Calculated properties

a-Zn0.52Ga0.38Si0.1O1.29 was studied in r²SCAN+rVV10 (remark: a learned potential made the glass), where its S_vib(300 K) equals 2.49 k_B per atom and its zero point energy E_ZP equals 69.2 meV atom⁻¹.

a-Hf0.49Zr0.29Al0.22O1.89 was studied in r²SCAN+rVV10 (remark: a learned potential made the glass), where its S_vib(300 K) equals 2.21 k_B per atom and its zero point energy E_ZP equals 72.4 meV atom⁻¹.

amorphous Si50Al35Sr15 oxynitride with 11% N was studied in r²SCAN+rVV10 (remark: a learned potential made the glass), where its S_vib(300 K) equals 1.82 k_B per atom and its zero point energy E_ZP equals 94.3 meV atom⁻¹.

a-Si0.38Al0.37Ca0.25O1.565 was studied in r²SCAN+rVV10 (remark: a learned potential made the glass), where its S_vib(300 K) equals 1.89 k_B per atom and its zero point energy E_ZP equals 90.3 meV atom⁻¹.

a-TeO2–Li2O–TiO2 (80 mol% TeO2, 15 mol% Li2O, 5 mol% TiO2) was studied in r²SCAN+rVV10 (remark: a learned potential made the glass), where its S_vib(300 K) equals 2.79 k_B per atom and its zero point energy E_ZP equals 63.1 meV atom⁻¹.

amorphous Al39Ta36Ti25 oxide was studied in r²SCAN+rVV10 (remark: a learned potential made the glass), where its S_vib(300 K) equals 2.07 k_B per atom and its zero point energy E_ZP equals 79.3 meV atom⁻¹.

amorphous Co0.79Ta0.11Fe0.1 alloy was studied in r²SCAN (remark: a learned potential made the glass; some cells are partly ordered), where its S_vib(300 K) equals 3.74 k_B per atom and its zero point energy E_ZP equals 34.8 meV atom⁻¹.

a-Ge0.34Te0.23Se0.43 was studied in r²SCAN+rVV10 (remark: a learned potential made the glass), where its S_vib(300 K) equals 5.06 k_B per atom and its zero point energy E_ZP equals 25.7 meV atom⁻¹.

Within r²SCAN+rVV10, a-Si0.71P0.15Al0.14O2.005 (remark: a learned potential made the glass; the cells have voids) is found to have a S_vib(300 K) of 1.71 k_B per atom and a zero point energy E_ZP of 104 meV atom⁻¹.

Within r²SCAN+rVV10, amorphous Ge40In14Se46 (remark: a learned potential made the glass) is found to have a S_vib(300 K) of 4.91 k_B per atom and a zero point energy E_ZP of 25.4 meV atom⁻¹.

amorphous Hf55Sc45 oxide was studied in r²SCAN+rVV10 (remark: a learned potential made the glass), where its S_vib(300 K) equals 2.30 k_B per atom and its zero point energy E_ZP equals 68.2 meV atom⁻¹.

amorphous Fe0.65Ni0.11B0.24 alloy was studied in r²SCAN (remark: a learned potential made the glass), where its S_vib(300 K) equals 2.93 k_B per atom and its zero point energy E_ZP equals 50.5 meV atom⁻¹.